With DFT (r2SCAN), we obtain for NiWSe4 in P2/c a cell volume (12 atoms) of 230.8 Å³. With HSE06+D3, we obtain for Sr3Cu2O6 in Cmmm a cell volume (22 atoms) of 306.0 Å³. With DFT (LDA), we obtain for Li2In2GeS6 in Cc a unit-cell volume of 935.4 Å³, a number of formula units Z of 4 and a volume per atom of 21.26 Å³. With DFT (r2SCAN), we obtain for AgMnSe2 in P-3m1 a cell volume V of 81.20 Å³, a number of atoms in the cell of 4 and a volume per atom of 20.30 Å³. Calculations on YCrSbO6 in Cc with r2SCAN+U yield a unit cell volume (Z = 4) of 440.3 Å³ and a volume per atom of 12.23 Å³. With SevenNet-0 (machine-learned potential), we obtain for monoclinic Cu2SiS3 a unit-cell volume of 425.6 Å³ and a number of formula units Z of 4. Calculations on KCuFe2Se4 in P2/c with DFT (r2SCAN) yield a volume of the conventional unit cell of 429.8 Å³ and a number of formula units Z of 2. Calculations on CsVBr4 in P4/mbm with r2SCAN+U+rVV10 yield a volume of the conventional unit cell of 400.7 Å³ and a number of formula units Z of 2. Calculations on Gd3Al2CN3 in R3m with DFT (r2SCAN) yield a unit cell volume (hexagonal axes) of 377.2 Å³ and a number of formula units Z of 3. Calculations on AlBr2I in P63/mmc with DFT (r2SCAN) yield a volume of the unit cell of 257.5 Å³ and a number of formula units Z of 2. With hybrid DFT (HSE06), we obtain for Sr2NiAu in P6_3/mmc a unit cell volume of 263.8 Å³ and a number of atoms in the cell of 8. With MACE-MPA-0 (machine-learned potential), we obtain for FeBe3 in P4/mmm (remark: not the ground state) a conventional cell volume of 32.54 Å³, a number of atoms in the cell of 4 and a volume per atom of 8.134 Å³. With MACE-MPA-0 (machine-learned potential), we obtain for CdGa2Bi2 in Cmmm a cell volume V of 276.2 Å³ and a number of formula units Z of 2. With PET-OMat-S (machine-learned potential), we obtain for ordered Ca2Zn0.75Cd0.25Si in Pm-3m a unit cell volume (16 atoms) of 388.5 Å³. Calculations on SrHgGeSe4 in Ama2 with DFT (r2SCAN) yield a volume of the unit cell of 799.3 Å³ and a number of formula units Z of 4. With SG4, we obtain for ZnTe in P6_422 a cell volume (6 atoms) of 149.7 Å³. With DFT (r2SCAN), we obtain for TaNbZn4 in F-43m a volume of the conventional unit cell of 350.9 Å³ and a number of formula units Z of 4. Calculations on KCrO2(AsO4) in P-1 with r2SCAN+rVV10 yield a volume of the unit cell of 233.6 Å³ and a number of formula units Z of 2. With DFT-PBEsol, we obtain for TaV2Ni6Zn3 in Cmmm a cell volume V (24 atoms) of 284.8 Å³. With DFT (r2SCAN), we obtain for Sc2CuAl in Fm-3m a conventional cell volume of 295.4 Å³ and a number of atoms in the cell of 16. Calculations on InTaO4 in Cmcm with PET-OMat-S (machine-learned potential) yield a conventional cell volume of 371.7 Å³ and a number of formula units Z of 4. Calculations on ordered PbZr0.5Ti0.5O3 in Pmm2 with MACE-MPA-0 (machine-learned potential) (remark: doubtful: it relaxed to a cell whose proportions differ from the given one's by over 8%) yield a volume of the conventional unit cell of 147.3 Å³ and a number of atoms in the cell of 10. With r2SCAN+U, we obtain for CoFe4F15 in P2_1/m a unit cell volume (40 atoms) of 557.6 Å³ and a volume per atom of 13.94 Å³. Calculations on CdSnSb2 in Pmc2_1 with r2SCAN+rVV10 yield a conventional cell volume (Z = 2) of 275.0 Å³. Calculations on Th2GeBr2 in R-3m with rev-vdW-DF2 yield a unit-cell volume (hexagonal axes) of 463.5 Å³ and a number of formula units Z of 3. Calculations on orthorhombic SiSe2 with r2SCAN+rVV10 yield a unit cell volume of 335.8 Å³, a number of formula units Z of 4 and a volume per atom of 27.98 Å³. Calculations on LiAlTe2O8 in C2/m with DFT (r2SCAN) yield a unit cell volume (24 atoms) of 299.5 Å³ and a volume per atom of 12.48 Å³. Calculations on SrCaTi2O6 in Amm2 with DFT-PBE yield a unit-cell volume of 243.0 Å³ and a number of formula units Z of 2. Calculations on rhombohedral BiFeO3 with DFT-PBE (remark: not the ground state) yield a cell volume (hexagonal axes, 30 atoms) of 370.2 Å³ and a volume per atom of 12.34 Å³. With PET-OMat-S (machine-learned potential), we obtain for In2GaAs2P5 in R3m a cell volume (hexagonal axes, Z = 3) of 718.5 Å³. With DFT (LDA), we obtain for CsCl-type MgPd in Pm-3m a unit cell volume (Z = 1) of 30.08 Å³ and a volume per atom of 15.04 Å³. Calculations on HfRuN in P4/nmm with PET-MAD-S 1.6 (machine-learned potential) yield a cell volume V of 74.90 Å³, a number of atoms in the cell of 6 and a volume per atom of 12.48 Å³.